Simulation summary

Task: estimate the r2SCAN+rVV10 result for Nd₃Bi₂Se (P3̄m1).
Answer: unit cell volume 187.6 Å³, number of formula units Z 1 and volume per atom 31.26 Å³

Q: What does HSE06 give for Sr₂Sn₄Sb₃As (Cm)?
A: The unit cell volume is 629.1 Å³ and the number of formula units Z is 2.

Task: estimate the r2SCAN result for V₂GaSi₃ (Fdd2).
Answer: unit cell volume (48 atoms) 722.9 Å³

Q: What does r2SCAN give for BeW₂CN₂ (R3m)?
A: The unit cell volume (hexagonal axes) is 168.7 Å³, the number of atoms in the cell is 18 and the volume per atom is 9.370 Å³.

Q: What does CHGNet 0.3.0 (machine-learned potential) give for CdZn₄Se₅ (I4̄m2)?
A: The unit cell volume is 496.1 Å³ and the number of formula units Z is 2.

Q: What does MS2 give for Mo₂AlN₃ (R32)?
A: The unit cell volume (hexagonal axes) is 344.0 Å³ and the number of formula units Z is 6.

Q: What does r2SCAN give for La₂ZnHfO₆ (R3̄)?
A: The unit cell volume (hexagonal axes) is 396.0 Å³ and the number of formula units Z is 3.

Q: What does r2SCANh give for CuNi₃O₆ (P1̄)?
A: The unit cell volume is 102.0 Å³ and the number of atoms in the cell is 10.

Q: What does r2SCAN+rVV10 give for Sr₃Zn₂As₄ (C2/m)?
A: The unit cell volume (Z = 2) is 442.3 Å³.

Q: What does PW91 give for Cd2SSe (P4/mmm)?
A: The unit cell volume (4 atoms) is 89.54 Å³.

Task: estimate the r2SCAN+rVV10 result for Mo₄O₁₁Br₂ (C2).
Answer: unit cell volume 565.1 Å³ and number of formula units Z 2

Task: estimate the r2SCAN+SOC result for rock salt ScN (Fm3̄m).
Answer: unit cell volume 91.57 Å³, number of formula units Z 4 and volume per atom 11.45 Å³

Task: estimate the r2SCAN+D3(BJ) result for hexagonal W₂N₃.
Answer: unit cell volume 111.2 Å³ and number of formula units Z 2

Q: What does PBEsol give for ScIn₂GaN₄ (P3m1)?
A: The unit cell volume is 113.1 Å³ and the number of formula units Z is 1.

Task: estimate the PBEsol result for Lu₂AlNbO₇ (Cm).
Answer: unit cell volume (22 atoms) 309.7 Å³ and volume per atom 14.08 Å³

Task: estimate the PET-OMat-S (machine-learned potential) result for NbW₂Pt₃ (P4/mmm).
Answer: unit cell volume 95.34 Å³ and number of atoms in the cell 6

Q: What does HSE06 give for Na2ScO6Cl (R-3)?
A: The unit cell volume (hexagonal axes) is 298.2 Å³ and the number of formula units Z is 3.

Q: What does r2SCAN+rVV10 give for KNaO (Cmcm)?
A: The unit cell volume (Z = 4) is 217.4 Å³ and the volume per atom is 18.12 Å³.

Task: estimate the PET-OMat-S (machine-learned potential) result for TaVO₅ (I4mm).
Answer: unit cell volume (Z = 2) 246.1 Å³

Q: What does PBE+D3 give for alpha-quartz SiO2 (P3121)?
A: The unit cell volume (9 atoms) is 109.2 Å³.

Task: estimate the r2SCAN result for ZrVB₄ (Pbam).
Answer: unit cell volume 222.7 Å³ and number of formula units Z 4

Task: estimate the r2SCAN result for Mg2Ti3Nb4N9 (Fm-3m).
Answer: unit cell volume (Z = 12) 2197 Å³

Q: What does SCAN+rVV10 give for FeN (I4/mmm)?
A: The unit cell volume is 35.22 Å³ and the number of formula units Z is 2.

Task: estimate the GFN1-xTB (tight binding) result for GeSi₂ (I4₁/amd).
Answer: unit cell volume (Z = 4) 273.6 Å³ and volume per atom 22.80 Å³

Q: What does r2SCAN+D3(BJ) give for ScInTe₃ (P3m1)?
A: The unit cell volume is 173.2 Å³ and the number of atoms in the cell is 5.

Q: What does PBEsol give for ordered Hf₀.₅Ti₁.₅N (P4mm)?
A: The unit cell volume is 76.69 Å³ and the number of atoms in the cell is 6.

Q: What does OFR2 give for TaW₂Mo₂C₅ (P3m1)?
A: The unit cell volume (Z = 1) is 105.8 Å³.

Task: estimate the r2SCAN result for Li₃AsF₆ (C2/m).
Answer: unit cell volume 459.2 Å³, number of atoms in the cell 40 and volume per atom 11.48 Å³

Task: estimate the LDA result for BiAsSe₂Te (R3m).
Answer: unit cell volume (hexagonal axes) 384.9 Å³ and number of formula units Z 3

Q: What does r2SCAN give for Sr2Pd4Si3 (Cmce)?
A: The unit cell volume (Z = 4) is 659.9 Å³.

Q: What does r2SCAN give for V₂Ta₃Nb₂C₇ (R3m)?
A: The unit cell volume (hexagonal axes) is 444.8 Å³ and the number of formula units Z is 3.

Q: What does PET-OMAD-S (machine-learned potential) give for Na₂Cs (P6₃/mmc)?
A: The unit cell volume is 645.9 Å³ and the number of atoms in the cell is 12.